Ti6NiGa2 [P-62m, no. 189]
functional: r2SCAN meta-GGA
remark: With all its spins parallel, the crystal lies 35 meV per spin above this order in r2SCAN, which is far less than in the model. So its spins don't follow the model, and none of these values can be relied on
Curie-Weiss temperature θCW: -339 K

Mg2Co2Ga3 [C2/m, no. 12]
functional: r2SCAN meta-GGA
formation energy from the elements: -0.16 eV per atom

ordered Sr0.5Ca0.5Te [P4/mmm, no. 123], absolute temperature 300 K
functional: r2SCAN+rVV10
lattice thermal conductivity (κl) along [100]: 7.7 W/mK
lattice thermal conductivity along the b axis: 7.7 W/mK
c-axis lattice thermal conductivity: 7.4 W/mK

NbPd9Ga2 [P4/mmm, no. 123]
functional: r2SCAN meta-GGA
Vzz(Nb): 0.90 ×10²¹ V/m²
niobium electric field gradient (EFG) asymmetry parameter: 0.00
magnitude of CQ(Nb): 6.95 MHz
frequency of the uppermost Nb NQR line: 1.16 MHz
Vzz(Ga): 0.37 ×10²¹ V/m²
gallium electric field gradient (EFG) asymmetry parameter: 0.00

CaHf2ZrN4 [Imma, no. 74]
functional: r2SCAN meta-GGA
⟨V_Bader⟩(Ca): 10.5 Å^3
⟨V_Bader⟩(Hf): 11.0 Å^3
⟨V_Bader⟩(Zr): 12.2 Å^3
⟨V_Bader⟩(N): 13.3 Å^3

LaAl [Cmcm]
functional: r2SCAN+rVV10
a: 9.440 angstrom
lattice parameter b: 7.767 angstrom
unit-cell parameter c: 5.727 angstrom

ordered GaTe0.5Se0.125S0.375 [Pm, no. 6], Te-site Br (Br_Te) (site 4 of 4), 1/8 substitution
functional: rev-vdW-DF2
remark: doubtful: it includes the strain energy of another functional's geometry
substitution energy E_sub: 0.23 eV

SrTaS3 [Pnma, no. 62]
functional: r2SCAN meta-GGA
net magnetic moment μ: 0.00 μ_B/atom

MgRuSn [I4mm, no. 107]
functional: r2SCAN meta-GGA
minimum Ru–Sn interatomic distance: 2.76 angstrom
minimum Mg–Ru interatomic distance: 2.77 angstrom

Y2SnI2 [R-3m, no. 166]
functional: r2SCAN+rVV10
⟨V_Bader⟩(Y): 17.2 Å^3
⟨V_Bader⟩(Sn): 42.8 Å^3
⟨V_Bader⟩(I): 48.7 Å^3

Cs2Ni3S4 [P63/mmc, no. 194], S-site vacancy (V_S), Wyck. 4e, frac. coords [0, 0, 0.15]
functional: r2SCAN+rVV10 with HSE06 band edges
ZPL (e⁻ capture at q = +1): 1.68 eV
Franck-Condon shift dFC for capture of an electron by a center of charge +1: 0.04 eV
Eem (radiative e⁻ capture, initial charge +1): 1.64 eV
PL band width W(300 K) for electron capture by the +1 state: 0.11 eV

MnSn2O2Br2 [C2/m, no. 12]
functional: r2SCAN+U+rVV10 shifted to the HSE06 gap
index of refraction at 589 nm for light polarized perpendicular to the ab-plane: 2.25
refractive index at 589 nm for light polarized along b: 2.37
na(589 nm): 2.57

GaBN2 [P3m1, no. 156]
functional: HSE06 hybrid DFT
me*: 0.39 m0

CaLa2SnN [P2/m, no. 10], Sn-site As (As_Sn), 1/6 substitution
functional: HSE06 hybrid DFT
near-Fermi-level density of states (DOS, window half-width ≈ 0.4 eV): 0.392 states/eV per atom

Rb6Sn5I6F10 [C2/m]
functional: HSE06 hybrid DFT
calculated minimum direct band gap: 2.15 eV
bandgap calculated with spin–orbit coupling (SOC): 2.03 eV
calculated minimum direct band gap with spin-orbit coupling: 2.03 eV

K3Ca2H7 [I4/mmm, no. 139]
functional: HSE06 hybrid DFT
calculated minimum direct band gap: 4.45 eV
bandgap calculated with spin–orbit coupling (SOC): 4.38 eV